According to PBEsol, BeMg3SeTe3 in Pmm2 has a lowest ω_opt(Γ) (< 0 if imaginary) of 49.44 cm-1, an average high-frequency dielectric constant of 5.905 and a n∞ (orientational average) of 2.430. At the HSE06+SOC level, holes in CaZn2As2 (calcium zinc arsenide) in P-3m1 shows a Seebeck coefficient α for a doping density of 1e+18/cm³ at 300 K of 368 μV K⁻¹, a Seebeck coefficient α for a doping density of 1e+19/cm³ at 300 K of 197 μV K⁻¹ and a Seebeck coefficient α for a doping density of 1e+20/cm³ at 300 K of 74 μV K⁻¹. According to r²SCAN+U, ZnMnSnO4 (zinc manganese tin oxide) in P4122 has a Bader partial charge averaged over Zn sites of 1.34 e, a Bader partial charge averaged over Mn sites of 1.51 e, a Bader partial charge averaged over Sn sites of 2.52 e and a Bader partial charge averaged over O sites of -1.34 e. At the HSE06 level, La3BiCu2O8 in P4mm shows a calculated smallest direct gap of 1.55 eV. According to PBEsol with the coupling to phonons, YRuSi3 (yttrium ruthenium silicide) in I4mm has a Sommerfeld coefficient of 7.02 mJ/(mol K²). At the HSE06 level, BaPbS2 (barium lead sulfide) in Pm (keeping the BaSnS2 lattice) shows a calculated minimum vertical band gap of 1.947 eV. At the r²SCAN+rVV10 level, C14H15NO5S in Cc shows an E_f of -0.31 eV per atom. According to r²SCAN+rVV10, C4H3O2N2I in P21 has a Pugh's ductility index (B/G) of 2.22, a longitudinal sound velocity of 3.09 km/s, a shear sound velocity of 1.64 km/s, an average sound velocity of 1.83 km/s, a Debye temperature of 236 K and a minimum lattice thermal conductivity of 0.66 W m-1 K-1. According to r²SCAN+rVV10, a film of cubic VN(100) on tetragonal Na4OI2(001) (remark: this method failed a lab check: work of separation) has a work of separation per unit area of 0.356 J/m². At the r2SCAN level, intermetallic Mg2Hf3Zn2 in Cmmm shows an E_f of -0.05 eV per atom. At the r2SCAN level, LaAlWO6 (lanthanum aluminum tungsten oxide) in P312 shows a max. thickness-shear k² of 1.8 %, a maximum e31,f of 0.93 C m⁻² and a maximum thin-film energy harvesting figure of merit of 4.1 GPa. According to PBEsol on HSE06 bands+SOC, Al2CS in P-4m2 (under 1.5 GPa pressure) has an electron mobility (directional average, 300 K) of 864.7 cm² V⁻¹ s⁻¹, an ab-plane electron mobility μe at T = 300 K of 857.4 cm² V⁻¹ s⁻¹, an electron mobility along the c axis at 300 K of 879.3 cm² V⁻¹ s⁻¹, a hole mobility at 300 K averaged over x, y and z of 175.9 cm² V⁻¹ s⁻¹, a μh (⊥ c, 300 K) of 118.0 cm² V⁻¹ s⁻¹ and a μh,c (300 K) of 291.7 cm² V⁻¹ s⁻¹. According to r2SCAN, Rh5SnGe (rhodium tin germanide) in P4/mmm has a DOS at EF of 0.78 per eV per atom. According to r²SCAN+U, TiV5(PO4)6 in P1 has a 45 component of the elastic stiffness tensor in Voigt notation of -2.6 GPa, a 46 component of the elastic stiffness tensor in Voigt notation of 0.6 GPa and a 56 component of the elastic stiffness tensor in Voigt notation of 5.8 GPa. According to r²SCAN+rVV10, LiTf in P21/c has an average QTAIM atomic volume of Li of 3.1 Å3, an average QTAIM atomic volume of C of 3.2 Å3, an average QTAIM atomic volume of S of 4.8 Å3, an average QTAIM atomic volume of O of 18.6 Å3 and an average QTAIM atomic volume of F of 15.2 Å3. According to r2SCAN, FePd3Pt4 in I4/mmm has a DOS at EF of 0.65 per eV per atom. At the r2SCAN level, Sc4S3 (scandium sulfide) in Cmmm shows an average on-site force constant of Sc of 114 N/m and an average on-site force constant of S of 176 N/m. According to r2SCAN, Be2Ni3CoMnSi in P4/nmm has a V/N of 10.0 Å^3/atom. At the r2SCAN level, intermetallic Co6Ni5Rh in Cmmm shows a ρλ along the worst axis of 9.40 ×10⁻¹⁶ Ω m² and a spin polarisation of the current of 56 %. At the r2SCAN level, intermetallic Ti2Co2Pt in P4/mbm shows an optical absorption per unit volume of a small spherical particle in water between 400 and 700 nm of 9.1 μm²/μm³ and an optical absorption per unit volume of a small spherical particle in water between 700 and 1350 nm of 3.9 μm²/μm³. At the r2SCAN level, CaCu2SnS4 (calcium copper tin sulfide) in I-42m (remark: signs depend on the cell's orientation) shows a piezoelectric tensor component e14 of -0.39 C m⁻² and a piezoelectric tensor component e36 of -0.35 C m⁻². At the r2SCAN level, Sr3Mg4Sn4 in Immm shows a bulk elastic modulus of 42 GPa. At the r2SCAN level, intermetallic YMg3Pt in P21/m shows a DOS at EF of 0.49 per eV per atom. At the r2SCAN level, the (110) surface of Li8Hg in I4/mmm shows a surface energy σ of 0.48 J/m².